DFT results

At the r²SCAN+DMFT at 600 K with a fixed double counting level, Mn3Al2Ge (space group Cmmm) shows a proportion of states on the magnetic ions at the poorer edge of the DMFT band gap, defined as 0 if the gap is absent or set by a broad band of 0.00 % and a mean long-time local moment on manganese in dynamical mean-field theory of 2.37 μ_B.
According to r²SCAN, Nb3Rh2Au (space group P4/mmm) has a bulk modulus B0 of 218 GPa.
At the r²SCAN level, Hf4NiSi (space group I422) shows a lightness (L*) of 76, a CIELAB a* (+ red, − green) of 8, a CIELAB b* of 3 and a CIELAB chroma C* of 9.
At the PBEsol+DMFT level, CaNi2P2 (space group Fmmm) (at the lattice parameters of SmNi2P2) shows a highest long-lived on-site d-electron moment in the paramagnetic (PM) phase of 0.056 μ_B, a maximum instantaneous local moment of a d shell of 0.963 μ_B and a m*/m_band of 1.222.